Compound & Symmetry & Functional & Mean hole mass [mₑ] \\
\hline
indium tin fluoride (InSnF3) & P212121 & r2SCAN, averaged at 300 K & 1.68 \\